First-principles data

compound; symmetry; functional; result
PbBiNiNbO6; No. 146; r2SCAN+U; "volume of the unit cell (hexagonal axes) 388.5 Å³; number of atoms in the cell 30"
Hf-Mn-Ga compound Hf4MnGa; No. 124; r²SCAN; "volume of the unit cell 231.1 Å³; number of formula units Z 2"
lithium aluminum hafnium oxide (LiAlHf2O6); No. 123; GGA-PBE; volume of the unit cell (10 atoms) 131.5 Å³
nickel iridium oxide (Ni2IrO5); No. 52; r2SCAN+U; "volume of the unit cell 320.6 Å³; number of atoms in the cell 32"
Pb2GeSi7; No. 44; r²SCAN; "volume of the unit cell 473.8 Å³; number of formula units Z 2"
Sr-Ga-Al compound SrGaAl; No. 187; PET-MAD-S 1.6 (machine-learned potential); volume of the unit cell (Z = 1) 78.93 Å³
Mg-Sc-Hf compound MgScHf; No. 156; GGA-PBEsol; volume of the unit cell (3 atoms) 67.38 Å³
Ge2STeSe2; Cm; LDA; "volume of the unit cell 339.1 Å³; number of formula units Z 2"
1T-TaSe2; No. 164; LDA; "volume of the unit cell 61.26 Å³; number of atoms in the cell 3"
TaV2Pd9; P-3m1; r²SCAN; "volume of the unit cell 178.4 Å³; number of formula units Z 1"
tantalum phosphide (TaP); No. 109; PET-OMAD-S (machine-learned potential); "volume of the unit cell 123.6 Å³; number of atoms in the cell 8"
Y8GeSb5; No. 82; r2SCAN+rVV10; "volume of the unit cell (Z = 2) 761.3 Å³; volume per atom 27.19 Å³"